DFT results

According to r2SCAN+rVV10 shifted to the HSE06 gap, AgDySe3Sr (P21/m, #11) has a n_∞ of 2.55, an electronic part of the relative permittivity (ε_el) of 6.49, a refractive index at 589 nm of 2.79, a long-wavelength refractive-index anisotropy of 0.027, a birefringence at 589 nm of 0.118 and an optical absorption edge at 1 μm⁻¹ (direct transitions only) of 2.29 eV.
At the r²SCAN level, Se3TiZr (C2/m, #12) shows an absolute value of eQV_zz/h at the titanium nucleus of 12.5 MHz and a highest ν_NQR(Ti) of 2.54 MHz.
At the PET-MAD-S 1.6 (machine-learned potential) level, InScYZn (P-43m, #215) shows an isotropic aggregate V_S of 2.251 km/s and a θ_D from the mean sound velocity of 265.2 K.
According to r²SCAN, Y3Pt3Ga8 (C2/m) has a volume per atom of 18 A^3/atom.
According to HSE, O24P6Sn4Sr (R-3, #148) has an electronic part of the relative permittivity (ε_el) of 2.68, a refractive index n of 1.64, a birefringence magnitude of 0.013, a R (below E_g) of 0.058 and an electronic polarizability of 40.0 Å³ per formula unit.
At the HSE06+BSE level, scheelite-type O4SiZr (at 10 gigapascals) shows a binding energy E_b of the lowest-energy direct exciton of 0.779 eV, a photon energy of the first optically allowed exciton resonance of 5.402 eV and a real part of the complex refractive index at 589 nm with excitonic effects of 2.111. Experimentally, O4SiZr (zircon, I41/amd) at ambient pressure has a refractive index of 2.
According to r2SCAN+rVV10, NaPb2AcSe4 (I4/mmm) has a centroid of the Na-projected phonon DOS of 136 cm-1, a centroid of the Pb-projected phonon DOS of 57 cm-1, a centroid of the Ac-projected phonon DOS of 82 cm-1 and a centroid of the Se-projected phonon DOS of 110 cm-1.
According to r²SCAN, ScRu2P2 (I4/mmm) has a formation energy from the elements of -1.0 eV/atom.
At the r²SCAN level, RhSSb (Pca21, #29) (at a temperature of 600 K) shows a lattice thermal conductivity along the a axis within a single 100 nm grain of 5.4 W m⁻¹ K⁻¹, an intragranular κ_lat along the b axis (grain size 100 nm) of 4.5 W m⁻¹ K⁻¹ and a c-axis lattice thermal conductivity of a single 100 nm grain of 6.0 W m⁻¹ K⁻¹.
At the SevenNet-0 (machine-learned potential) level, Ag2BaF8Ir (P2/m, #10) (+1.5% isotropic strain within the (100) plane) shows a volume per atom of 17 A^3/atom.
According to HSE, NaDySiO4 (Pnma) (remark: 4f levels left out) has a calculated min. direct gap of 6.19 eV.
According to GGA-PBEsol, Mg4ScSr (F-43m, #216) (+0.8% uniaxial deformation along [110]) has a lowest optical phonon frequency at Γ (imaginary shown as negative) of 108.9 cm-1.
At the HSE level, NaO3RbRu (C2/c, #15) shows a calculated bandgap of 2.3 eV.
At the HSE level, Ba3Fe2O9W (P-3m1, #164) shows a calculated bandgap of 3.7 eV.
According to r²SCAN, NiAl8Si7O28 (P1) (remark: the magnetic order is undecided) has a largest site-resolved magnetic moment of 2.03 Bohr magnetons, a μ_0M_s of 0.10 T and a lowest energy among non-FM spin configurations, referenced to FM of -1 meV per magnetic atom.
According to r2SCAN with spin–orbit coupling, holes in AgLaSTe (R-3m, #166) has a maximum PF/τ at room temperature of 4.1 ×10¹⁰ W/(m K² s), a maximum PF/τ at 600 K of 11 ×10¹⁰ W/(m K² s) and a maximum PF/τ at 900 K of 22 ×10¹⁰ W/(m K² s).